BaMn2N2 (space group I4/mmm), transition: Néel; HSE06 fit to orders, Monte Carlo; Néel temperature by the fit to orders in HSE06: 1149 K